Cu6ZnFe2Si3S12 in I-4 by r²SCAN => volume of the conventional unit cell 854.4 Å³, number of formula units Z 2
Ba2Ag3AuIn4 in P-4m2 by r²SCAN => volume of the conventional unit cell (Z = 1) 268.7 Å³
CoCuIrTi in F-43m by GGA-PBEsol => volume of the unit cell (16 atoms) 203.8 Å³
BiCl6Cs2Hg in P4/mmm by GGA-PBEsol => volume of the conventional unit cell (Z = 1) 332.2 Å³, volume per atom 33.22 Å³
AlInPSb in R3m by MACE-MPA-0 (machine-learned potential) => cell volume (hexagonal axes, 12 atoms) 334.4 Å³
AlN5Sr3W in P-1 by r²SCAN => volume of the conventional unit cell 328.4 Å³, number of atoms in the cell 20
lithium bromide (LiBr) in P6_3/mmc by PET-OMAD-S+D3(BJ) (machine-learned potential) => unit cell volume (4 atoms) 74.40 Å³
Ge3Sn in R3m by PET-OMAD-S (machine-learned potential) => volume of the unit cell (hexagonal axes) 308.4 Å³, number of formula units Z 3